formula & symmetry & method & remark & result \\
\hline
Ag$_2$NiGaF$_7$ & Imma, no. 74 & PBE+U & - & volume of the conventional unit cell (44 atoms) 601.9 Å³ \\
LaPtSb & P63mc & HSE06 & - & cell volume 151.3 Å³; number of formula units Z 2; volume per atom 25.21 Å³ \\
Pb4Zr3GeO12 & R3m & HSE06 & - & volume of the conventional unit cell (hexagonal axes) 821.4 Å³; number of formula units Z 3 \\
TiO2 & I4/mmm & r²SCAN & - & unit-cell volume (24 atoms) 284.6 Å³ \\
melilite-type K$_2$CoV$_2$O$_7$ & - & PBE+U & - & volume of the unit cell 420.7 Å³; number of formula units Z 2 \\
PtCu3 & Pm-3m & vdW-DF2 & - & unit cell volume 57.23 Å³; number of formula units Z 1 \\
matlockite-type SrFCl & - & PET-OMAD-S+D3(BJ) (machine-learned potential) & - & volume of the unit cell (Z = 2) 111.7 Å³ \\
Li$_6$BN$_3$ & R$\bar{3}$m, no. 166 & HSE06 & - & unit cell volume (hexagonal axes, 30 atoms) 283.8 Å³ \\
SrZnSi & P$\bar{6}$m2, no. 187 & SCAN+rVV10 & - & unit cell volume (3 atoms) 70.82 Å³; volume per atom 23.61 Å³ \\
ordered Hf$_{0.5}$Zr$_{0.5}$H$_3$ & Pm$\bar{3}$, no. 200 & r²SCAN & - & volume of the unit cell (8 atoms) 55.92 Å³ \\
Ba$_2$Sr$_2$Bi$_2$S & I4/mmm, no. 139 & r2SCAN+rVV10 & - & unit-cell volume 556.9 Å³; number of atoms in the cell 14 \\
Cd$_2$Zn$_3$Se$_2$Te$_3$ & R3m, no. 160 & PET-OMAD-S (machine-learned potential) & - & volume of the unit cell (hexagonal axes) 842.9 Å³; number of formula units Z 3 \\
K$_2$InH$_2$(BH$_4$) & P$\bar{1}$, no. 2 & r2SCANh & - & cell volume 670.0 Å³; number of formula units Z 4 \\
TaSe$_2$ & R$\bar{3}$m, no. 166 & r2SCAN+D3(BJ) & - & cell volume V (hexagonal axes, Z = 3) 202.0 Å³ \\
LaAu$_2$Cd$_2$ & I4/mmm, no. 139 & r²SCAN & - & volume of the conventional unit cell (Z = 2) 234.7 Å³; volume per atom 23.47 Å³ \\
MoReTe$_4$ & P$\bar{6}$m2, no. 187 & rVV10 & - & unit cell volume 161.0 Å³; number of atoms in the cell 6 \\
Ta$_2$W & Fmmm, no. 69 & MACE-MPA-0 (machine-learned potential) & - & cell volume V 208.8 Å³; number of formula units Z 4; volume per atom 17.40 Å³ \\
Pd2InAl & Fm-3m & rev-vdW-DF2 & - & unit cell volume 260.8 Å³; number of atoms in the cell 16 \\
In3Te & Pm-3m & r2SCAN+rVV10 & - & cell volume V (Z = 1) 115.0 Å³ \\
ordered Ba$_{0.5}$Sr$_{0.5}$Cu$_2$B$_2$O$_6$ & I422, no. 97 & PBE & not the ground state & unit cell volume 598.8 Å³; number of atoms in the cell 44 \\
FeCoNi$_5$ & Imm2, no. 44 & SevenNet-0 (machine-learned potential) & - & volume of the conventional unit cell (Z = 2) 153.1 Å³ \\
Ta$_3$Nb$_3$Pt$_2$ & R32, no. 155 & r²SCAN & - & unit-cell volume (hexagonal axes) 414.4 Å³; number of formula units Z 3 \\
SrCaAuBi & F$\bar{4}$3m, no. 216 & BEEF-vdW & - & unit-cell volume 495.3 Å³; number of formula units Z 4 \\
Nb$_2$C & Pnma, no. 62 & r²SCAN & - & cell volume V 168.8 Å³; number of atoms in the cell 12 \\